According to r2SCAN+rVV10, WMoS3Te (space group P21/m) has a cell volume of 242.2 Å³, a number of atoms in the cell of 12 and a volume per atom of 20.18 Å³.

According to r²SCAN, triclinic V<sub>2</sub>O<sub>5</sub> (space group P-1) has a unit cell volume of 190.5 Å³ and a number of atoms in the cell of 14.

At the PBE level, B2 RuAl (space group Pm-3m) shows a conventional cell volume of 27.10 Å³, a number of formula units Z of 1 and a volume per atom of 13.55 Å³.

According to PBEsol, tetragonal NbRu<sub>2</sub>RhAl<sub>2</sub> (space group P4mm) has a unit cell volume of 84.18 Å³, a number of formula units Z of 1 and a volume per atom of 14.03 Å³.